DFT results

| crystal | symmetry | method | remark | result |
|---|---|---|---|---|
| InTaO4 | Cmmm | r2SCAN | has imaginary modes | most imaginary phonon frequency -12 cm⁻¹; ω_max 827 cm⁻¹; maximum longitudinal phonon frequency at the Gamma point 813 cm⁻¹ |
| trigonal strontium vanadium oxide Sr4V2O9 | P-3c1 | r2SCAN | has imaginary modes | most imaginary phonon frequency -86 cm⁻¹; ω_max 744 cm⁻¹ |
| trigonal CrCoTeO6 | P-31c | r²SCAN+U | has imaginary modes | most imaginary phonon frequency -217 cm⁻¹ |
| monoclinic CaBaSiO4 | P21/m | r2SCAN | has imaginary modes | most imaginary phonon frequency -30 cm⁻¹; ω_max 1014 cm⁻¹; maximum longitudinal phonon frequency at the Gamma point 1014 cm⁻¹ |